Simulation summary

amorphous Sb25Si11Ge8Te56 by HSE06 (remark: a learned potential made the glass) -> calculated energy gap excluding band tails 1.369 eV
amorphous silicon-arsenic-sulfur (20 at.% Si, 26 at.% As and 54 at.% S) by HSE06 (remark: a learned potential made the glass) -> calculated energy gap excluding band tails 2.940 eV